[r2SCAN] LaFe6Pd2InSb24 (R-3): total magnetic moment per atom = 0.00 μ_B/atom
[r2SCAN] (10-11)-oriented beta-ThSi2 surface: work function φ = 3.78 eV
[r2SCAN] Ba4RhO (Cmcm): Ba–O nearest-neighbor distance = 2.48 Å, Ba–Rh nearest-neighbor distance = 2.95 Å
[PET-OMat-S (machine-learned potential)] Ti4NiCu (P4/mmm) (remark: without LO-TO splitting): highest Γ-point phonon frequency = 304 1/cm
[r2SCAN] CaMg2Au6 (Immm): ε″ (interband, 3 eV) = 5.5, ε″ (interband, 5 eV) = 4.3
[PBEsol+DMFT] SrCuO6I (P312): max. long-lived d moment (PM state) = 1.566 Bohr magnetons, max. instantaneous d moment = 1.659 Bohr magnetons
[r²SCAN+rVV10] Mo (110)/orthorhombic perovskite-type CaTiO3 (001) interface: metal–substrate distance = 1.44 Å
[r²SCAN+rVV10] BaMgBiH (P3m1): mean Bader basin volume V_Bader of Ba = 29.1 Å^3, mean Bader basin volume V_Bader of Mg = 7.6 Å^3, mean Bader basin volume V_Bader of Bi = 55.4 Å^3, mean Bader basin volume V_Bader of H = 13.4 Å^3
[r2SCAN] Cr3Mn (P4/mmm): volume-normalized absorption cross section of a small nanosphere in water (400–700 nm) = 9.5 μm²/μm³, volume-normalized absorption cross section of a small nanosphere in water (700–1350 nm) = 5.5 μm²/μm³
[r2SCAN] Sr3Ir2O7 (I4/mmm): L* = 45, color coordinate a* = -6, CIE b* = -6, C*ab = 9
[PBEsol] Fe2Pd3 (Cmcm), up-up-down-down magnetic structure: total magnetic moment per atom = 0.00 μ_B/atom
[r²SCAN with HSE06 band edges] Ca2ZrO4 (Pbam), Zr on Ca's site (remark: further charges may be stable): number of unpaired electrons per defect of charge +2 = 0.00, number of unpaired electrons per defect of charge +1 = 1, number of unpaired electrons per defect of charge 0 = 0.00
[r²SCAN0] Bi11GaF36 (C2), spin-paired calculation: average volume per atom = 12.8 A^3/atom
[r²SCAN+U] Mg2MnNbO6 (P1), 600 K: a-axis κph within one 100 nm crystallite = 3.5 W/m-K, b-axis κph within one 100 nm crystallite = 3.3 W/m-K, lattice thermal conductivity along the c axis within a single 100 nm grain = 3.4 W/m-K
[Boltzmann equation in the hybrid HSE06] α-CuMoO4, temperature: 200: average phonon linewidth as a percentage of frequency at 200 K from a BTE calculation at the HSE06 level = 3.54 %, fractional contribution of the wave-like channel to κph at T = 200 K (BTE, HSE06 force constants) = 23.91 %
[r²SCAN+rVV10] RbNa2LaCl6 (R3): ΔEf = -2.42 eV atom⁻¹